Calculated properties

- SrBe(CO3)2 (C2, monoclinic): r²SCAN+rVV10 volume of the conventional unit cell 213.4 Å³, number of formula units Z 2
- CrS2 (R3m, rhombohedral): r²SCAN+rVV10 volume of the conventional unit cell (hexagonal axes, Z = 3) 145.8 Å³
- B2C18O4F12 (P21/c, monoclinic): r²SCAN+rVV10 volume of the conventional unit cell (Z = 2) 781.9 Å³
- Rb2AgInCl6 double perovskite (Fm-3m): PET-OMAD-S (machine-learned potential) volume of the conventional unit cell (Z = 4) 1095 Å³
- Pd6FeCoAg4 (I4/mmm, tetragonal): GGA-PBEsol (remark: not the ground state) volume of the conventional unit cell 352.4 Å³, number of atoms in the cell 24
- Sr2HfZrO6 (P4/m, tetragonal): DFT-LDA volume of the conventional unit cell 132.7 Å³, number of formula units Z 1, volume per atom 13.27 Å³
- chalcopyrite GaAlAs2 (I-42d, tetragonal): r²SCAN+rVV10 volume of the conventional unit cell 361.9 Å³, number of formula units Z 4
- Rb2TeI4Br2 (C2/m): r²SCAN+rVV10 volume of the conventional unit cell (18 atoms) 714.8 Å³
- YAgGa (P63/mmc, hexagonal): DFT-LDA volume of the conventional unit cell (6 atoms) 118.1 Å³
- rocksalt InAs: r2SCAN meta-GGA volume of the conventional unit cell 184.0 Å³, number of atoms in the cell 8
- TaV3O8 (Cmmm, orthorhombic): GGA-PBEsol volume of the conventional unit cell 244.7 Å³, number of formula units Z 2
- TiTaN (P4/mmm, tetragonal): SCAN+rVV10 volume of the conventional unit cell (3 atoms) 37.45 Å³